Simulation summary

Task: estimate the PBEsol result for orthorhombic Zr2Al3Ge (Pmm2).
Answer: bulk elastic modulus 109 GPa

Q: What does PBEsol give for rhombohedral Nb8Fe15Ru (R-3m)?
A: The volumetric mass density is 9.17 g/cm3, the energy above the convex hull of competing phases is 21 meV atom⁻¹ and the density of states at the Fermi level is 1.35 per eV per atom.